With r2SCAN, quasi-harmonic to first order, at constant pressure, with the electrons' part, if any, we obtain for Heusler ScCu₂Al a heat capacity at constant pressure at 300 K by r2SCAN of 96.0 J/(mol K).

With r²SCAN, we obtain for TiCoPdGa (#216) an energy above hull of 37 meV/atom, a cohesive energy of 4.65 eV/atom, a states at Fermi level of 0.38 per eV per atom, an unenhanced Sommerfeld coefficient of 3.56 mJ/(mol K²) and a density of 8.47 g/cm³.

With r²SCAN, we obtain for BaPt₂Zn₃ (#12) an energy above hull of 37 meV/atom, a cohesive energy of 3.60 eV/atom, a states at Fermi level of 0.35 per eV per atom, an unenhanced Sommerfeld coefficient of 4.98 mJ/(mol K²), a density of 9.78 g/cm³ and a formation energy with spin-orbit coupling of -0.602 eV/atom.

With r2SCAN+U, we obtain for rhombohedral lanthanum cobalt oxide (LaCoO3) a vibrational entropy (50 K) of 6.5 J/(mol K), a vibrational entropy (100 K) of 25.0 J/(mol K), a vibrational entropy (200 K) of 67.5 J/(mol K), a vibrational entropy (298 K) of 103.5 J/(mol K), a vibrational entropy (600 K) of 180.5 J/(mol K) and a vibrational entropy (1000 K) of 241.5 J/(mol K).

Calculations on Y₂PdSb₂ (#186) with r2SCAN+rVV10 yield an energy above hull of 42 meV/atom, a cohesive energy of 5.01 eV/atom, a states at Fermi level of 0.09 per eV per atom, an unenhanced Sommerfeld coefficient of 1.00 mJ/(mol K²), a density of 6.95 g/cm³ and a formation energy with spin-orbit coupling of -1.262 eV/atom.

With PBEsol+DMFT, we obtain for Pt₇Ni₂ (#162) (at a pressure of 2.5 GPa) an electronic heat capacity coefficient γ of 59.481 mJ/(mol K²).

Calculations on Ti₂FeCoSb₂ (#160) with PBEsol+DMFT yield an electronic heat capacity coefficient γ of 41.124 mJ/(mol K²).

Calculations on C₈H₄MnO₄ (#13) with r2SCAN+rVV10 yield an isochoric heat capacity (50 K) of 34 J/(mol K), an isochoric heat capacity (100 K) of 78 J/(mol K), an isochoric heat capacity (200 K) of 138 J/(mol K), an isochoric heat capacity (298 K) of 185 J/(mol K), an isochoric heat capacity (600 K) of 291 J/(mol K) and an isochoric heat capacity (1000 K) of 352 J/(mol K).